Computed values

| formula | symmetry | method | volume of the unit cell [Å³] | number of atoms in the cell | volume per atom [Å³] |
|---|---|---|---|---|---|
| Al4P2AsSb | Pmm2, No. 25 | DFT-r2SCAN | 185.0 | 8 | 23.12 |